| Crystal | Space group | Case | Method | Remark | Result |
|---|---|---|---|---|---|
| ScAs3S6 | P21/m | positive charge carriers (holes) | r²SCAN with spin–orbit coupling | The undoped crystal's own electrons and holes change the coefficient by 10 μV/K or more up to 10¹⁸ per cm³ at 600 K and up to 10¹⁹ at 900 K, and the second set's often at heavier doping and lower temperature too. Those values, of which some even have their sign reversed, hang on the gap, and on giving electrons and holes the same relaxation time. r2SCAN usually makes a gap too narrow. HSE06 gives these bands a gap of 1.25 eV | maximum S²σ/τ at 300 K 6.1 ×10¹⁰ W/(m K² s); maximum S²σ/τ at 600 K 10 ×10¹⁰ W/(m K² s); maximum S²σ/τ at 900 K 13 ×10¹⁰ W/(m K² s) |
| trilithium tantalate (Li3TaO4) | P2/c | positive charge carriers (holes) | r²SCAN with spin–orbit coupling | - | maximum S²σ/τ at 300 K 16 ×10¹⁰ W/(m K² s); maximum S²σ/τ at 600 K 28 ×10¹⁰ W/(m K² s); maximum S²σ/τ at 900 K 32 ×10¹⁰ W/(m K² s) |
| BaMgAsF | P4/nmm | electron carriers | HSE06 with spin–orbit coupling | - | peak relaxation-time-normalized power factor at 900 K with S at least 100 μV K⁻¹ in absolute value 16 ×10¹⁰ W/(m K² s) |
| Ca4Sb2Te | I-42d | electrons | r²SCAN with spin–orbit coupling | The undoped crystal's own electrons and holes change the coefficient by 10 μV/K or more up to 10¹⁸ per cm³ at 900 K, and the second set's often at heavier doping and lower temperature too. Those values hang on the gap, and on giving electrons and holes the same relaxation time. r2SCAN usually makes a gap too narrow. HSE06 gives these bands a gap of 1.66 eV | maximum S²σ/τ at 300 K 23 ×10¹⁰ W/(m K² s); maximum S²σ/τ at 600 K 44 ×10¹⁰ W/(m K² s); maximum S²σ/τ at 900 K 53 ×10¹⁰ W/(m K² s) |
| CaP3 | P-1 | holes | r²SCAN with spin–orbit coupling | The undoped crystal's own electrons and holes change the coefficient by 10 μV/K or more up to 10¹⁹ per cm³ at 300 K, up to 10²⁰ at 600 K and up to 10²⁰ at 900 K, and the second set's often at heavier doping and lower temperature too. Those values, of which some even have their sign reversed, hang on the gap, and on giving electrons and holes the same relaxation time. r2SCAN usually makes a gap too narrow. HSE06 gives these bands a gap of 0.33 eV | peak relaxation-time-normalized power factor at 300 K with S at least 100 μV K⁻¹ in absolute value 5.3 ×10¹⁰ W/(m K² s) |
| BaCaAg2P2 | P-3m1 | electron carriers | HSE06 with spin–orbit coupling | - | maximum S²σ/τ at 300 K 14 ×10¹⁰ W/(m K² s); maximum S²σ/τ at 600 K 39 ×10¹⁰ W/(m K² s); maximum S²σ/τ at 900 K 63 ×10¹⁰ W/(m K² s) |
| NbSiAs | P4/nmm | electron carriers | HSE06 with spin–orbit coupling | - | maximum S²σ/τ at 300 K 11 ×10¹⁰ W/(m K² s); maximum S²σ/τ at 600 K 16 ×10¹⁰ W/(m K² s); maximum S²σ/τ at 900 K 16 ×10¹⁰ W/(m K² s) |
| stannite Ag2CdSnSe4 | - | electron carriers | HSE06 with spin–orbit coupling | - | maximum S²σ/τ at 300 K 1.1 ×10¹⁰ W/(m K² s); maximum S²σ/τ at 600 K 3.2 ×10¹⁰ W/(m K² s); maximum S²σ/τ at 900 K 5.8 ×10¹⁰ W/(m K² s) |
| barytocalcite barium calcium carbonate | - | electron carriers | r²SCAN with spin–orbit coupling | - | maximum S²σ/τ at 300 K 9.5 ×10¹⁰ W/(m K² s); maximum S²σ/τ at 600 K 20 ×10¹⁰ W/(m K² s); maximum S²σ/τ at 900 K 26 ×10¹⁰ W/(m K² s) |
| ilmenite lithium metaniobate | - | positive charge carriers (holes) | r²SCAN with spin–orbit coupling | - | maximum S²σ/τ at 300 K 32 ×10¹⁰ W/(m K² s); maximum S²σ/τ at 600 K 41 ×10¹⁰ W/(m K² s); maximum S²σ/τ at 900 K 39 ×10¹⁰ W/(m K² s) |
| CsLaS2 | R-3m | electron carriers | r²SCAN with spin–orbit coupling | - | maximum S²σ/τ at 300 K 11 ×10¹⁰ W/(m K² s); maximum S²σ/τ at 600 K 31 ×10¹⁰ W/(m K² s); maximum S²σ/τ at 900 K 53 ×10¹⁰ W/(m K² s) |
| CuAl2AsSe2 | I-4m2 | positive charge carriers (holes) | r²SCAN with spin–orbit coupling | The undoped crystal's own electrons and holes change the coefficient by 10 μV/K or more up to 10¹⁸ per cm³ at 900 K, and the second set's often at heavier doping and lower temperature too. Those values hang on the gap, and on giving electrons and holes the same relaxation time. r2SCAN usually makes a gap too narrow. HSE06 gives these bands a gap of 1.77 eV | maximum S²σ/τ at 300 K 14 ×10¹⁰ W/(m K² s); maximum S²σ/τ at 600 K 39 ×10¹⁰ W/(m K² s); maximum S²σ/τ at 900 K 57 ×10¹⁰ W/(m K² s) |
| Ba2GeS4 | Pnma | electron carriers | r²SCAN with spin–orbit coupling | - | maximum S²σ/τ at 300 K 6.9 ×10¹⁰ W/(m K² s); maximum S²σ/τ at 600 K 17 ×10¹⁰ W/(m K² s); maximum S²σ/τ at 900 K 25 ×10¹⁰ W/(m K² s) |
| BaAgScF6 | P-31c | electrons | HSE06 with spin–orbit coupling | - | maximum S²σ/τ at 300 K 3.3 ×10¹⁰ W/(m K² s); maximum S²σ/τ at 600 K 9.1 ×10¹⁰ W/(m K² s); maximum S²σ/τ at 900 K 16 ×10¹⁰ W/(m K² s) |
| Ag2Sc2ZrS6 | P-31m | electron carriers | r²SCAN with spin–orbit coupling | The undoped crystal's own electrons and holes change the coefficient by 10 μV/K or more up to 10¹⁸ per cm³ at 900 K, and the second set's often at heavier doping and lower temperature too. Those values hang on the gap, and on giving electrons and holes the same relaxation time. r2SCAN usually makes a gap too narrow. HSE06 gives these bands a gap of 1.69 eV | maximum S²σ/τ at 300 K 13 ×10¹⁰ W/(m K² s); maximum S²σ/τ at 600 K 34 ×10¹⁰ W/(m K² s); maximum S²σ/τ at 900 K 56 ×10¹⁰ W/(m K² s) |
| MgSnAsP | I212121 | positive charge carriers (holes) | r²SCAN with spin–orbit coupling | - | maximum S²σ/τ at 300 K 13 ×10¹⁰ W/(m K² s); maximum S²σ/τ at 600 K 40 ×10¹⁰ W/(m K² s); maximum S²σ/τ at 900 K 66 ×10¹⁰ W/(m K² s) |
| YAG (yttrium aluminium garnet) | - | electron carriers | r²SCAN with spin–orbit coupling | - | maximum S²σ/τ at 300 K 4.2 ×10¹⁰ W/(m K² s); maximum S²σ/τ at 600 K 12 ×10¹⁰ W/(m K² s); maximum S²σ/τ at 900 K 16 ×10¹⁰ W/(m K² s) |
| Al5P3Se3 | Pmm2 | positive charge carriers (holes) | HSE06 with spin–orbit coupling | - | maximum S²σ/τ at 300 K 7.8 ×10¹⁰ W/(m K² s); maximum S²σ/τ at 600 K 16 ×10¹⁰ W/(m K² s); maximum S²σ/τ at 900 K 21 ×10¹⁰ W/(m K² s) |
| BaAuSeF | Cmme | electrons | HSE06 with spin–orbit coupling | - | maximum S²σ/τ at 300 K 5.5 ×10¹⁰ W/(m K² s); maximum S²σ/τ at 600 K 17 ×10¹⁰ W/(m K² s); maximum S²σ/τ at 900 K 28 ×10¹⁰ W/(m K² s) |
| Zn2InPN4 | Pmn21 | electron carriers | HSE06 with spin–orbit coupling | - | maximum S²σ/τ at 300 K 2.2 ×10¹⁰ W/(m K² s); maximum S²σ/τ at 600 K 6.0 ×10¹⁰ W/(m K² s); maximum S²σ/τ at 900 K 11 ×10¹⁰ W/(m K² s) |
| ordered Hf0.5Ti0.5S2 | P2/m | electron carriers | r²SCAN with spin–orbit coupling | The undoped crystal's own electrons and holes change the coefficient by 10 μV/K or more up to 10¹⁹ per cm³ at 600 K and up to 10²⁰ at 900 K, and the second set's often at heavier doping and lower temperature too. Those values, of which some even have their sign reversed, hang on the gap, and on giving electrons and holes the same relaxation time. r2SCAN usually makes a gap too narrow. HSE06 gives these bands a gap of 1.08 eV | maximum S²σ/τ at 300 K 20 ×10¹⁰ W/(m K² s); maximum S²σ/τ at 600 K 54 ×10¹⁰ W/(m K² s); maximum S²σ/τ at 900 K 79 ×10¹⁰ W/(m K² s) |
| CaSnF6 | R-3 | electron carriers | HSE06 with spin–orbit coupling | - | maximum S²σ/τ at 300 K 3.5 ×10¹⁰ W/(m K² s); maximum S²σ/τ at 600 K 9.4 ×10¹⁰ W/(m K² s); maximum S²σ/τ at 900 K 16 ×10¹⁰ W/(m K² s) |
| Mg4TiN4 | P-1 | electron carriers | r²SCAN with spin–orbit coupling | - | maximum S²σ/τ at 300 K 3.1 ×10¹⁰ W/(m K² s); maximum S²σ/τ at 600 K 8.5 ×10¹⁰ W/(m K² s); maximum S²σ/τ at 900 K 15 ×10¹⁰ W/(m K² s) |
| Ga(NH3)F3 | Aem2 | electrons | HSE06 with spin–orbit coupling | - | maximum S²σ/τ at 300 K 3.0 ×10¹⁰ W/(m K² s); maximum S²σ/τ at 600 K 8.5 ×10¹⁰ W/(m K² s); maximum S²σ/τ at 900 K 15 ×10¹⁰ W/(m K² s) |
| CsTbS2 | R-3m | positive charge carriers (holes) | r²SCAN with spin–orbit coupling | - | peak relaxation-time-normalized power factor at 300 K with S at least 100 μV K⁻¹ in absolute value 7.5 ×10¹⁰ W/(m K² s) |
| chalcopyrite zinc silicon nitride | - | positive charge carriers (holes) | r²SCAN with spin–orbit coupling | - | maximum S²σ/τ at 300 K 18 ×10¹⁰ W/(m K² s); maximum S²σ/τ at 600 K 47 ×10¹⁰ W/(m K² s); maximum S²σ/τ at 900 K 59 ×10¹⁰ W/(m K² s) |
| CdI2-type hafnium(IV) sulfide | - | electron carriers | r²SCAN with spin–orbit coupling | The undoped crystal's own electrons and holes change the coefficient by 10 μV/K or more up to 10¹⁸ per cm³ at 900 K, and the second set's often at heavier doping and lower temperature too. Those values hang on the gap, and on giving electrons and holes the same relaxation time. r2SCAN usually makes a gap too narrow. HSE06 gives these bands a gap of 1.84 eV | peak relaxation-time-normalized power factor at 300 K with S at least 100 μV K⁻¹ in absolute value 28 ×10¹⁰ W/(m K² s) |
| Ba2ScGaO5 | Imma | electron carriers | HSE06 with spin–orbit coupling | - | maximum S²σ/τ at 300 K 3.3 ×10¹⁰ W/(m K² s); maximum S²σ/τ at 600 K 9.0 ×10¹⁰ W/(m K² s); maximum S²σ/τ at 900 K 16 ×10¹⁰ W/(m K² s) |
| MgSn2O3 | Pnma | electron carriers | HSE06 with spin–orbit coupling | - | peak relaxation-time-normalized power factor at 300 K with S at least 100 μV K⁻¹ in absolute value 5.7 ×10¹⁰ W/(m K² s); peak relaxation-time-normalized power factor at 600 K with S at least 100 μV K⁻¹ in absolute value 28 ×10¹⁰ W/(m K² s) |
| Mg2TiTa2N6 | C2/m | holes | HSE06 with spin–orbit coupling | - | maximum S²σ/τ at 300 K 19 ×10¹⁰ W/(m K² s); maximum S²σ/τ at 600 K 52 ×10¹⁰ W/(m K² s); maximum S²σ/τ at 900 K 85 ×10¹⁰ W/(m K² s) |
| TaP | I41md | holes | r²SCAN with spin–orbit coupling | The undoped crystal's own electrons and holes change the coefficient by 10 μV/K or more up to 10²⁰ per cm³ at 300 K, up to 10²⁰ at 600 K and up to 10²¹ at 900 K, and the second set's often at heavier doping and lower temperature too. Those values, of which some even have their sign reversed, hang on the overlap, and on giving electrons and holes the same relaxation time. r2SCAN can close a real gap. HSE06 gives these bands no gap | maximum S²σ/τ at 300 K 8.4 ×10¹⁰ W/(m K² s); maximum S²σ/τ at 600 K 25 ×10¹⁰ W/(m K² s); maximum S²σ/τ at 900 K 39 ×10¹⁰ W/(m K² s) |
| Ba2Ag2ZnO2Se2 | Cmce | positive charge carriers (holes) | r²SCAN with spin–orbit coupling | - | maximum S²σ/τ at 300 K 5.4 ×10¹⁰ W/(m K² s); maximum S²σ/τ at 600 K 16 ×10¹⁰ W/(m K² s); maximum S²σ/τ at 900 K 26 ×10¹⁰ W/(m K² s) |